1. Y₃O₄Br (space group Cmcm, no. 63), oxygen self-interstitial (Oᵢ), at the allowed chemical potentials that minimize its formation energy: r²SCAN with HSE06 band edges (remark: further charges may be stable) formation energy (E_F = E_g/2) 2.16 eV
2. BPS4 (space group I222), self-trapped electron: r²SCAN+rVV10 (remark: no self-trapped carrier was found) E_trap 0.00 eV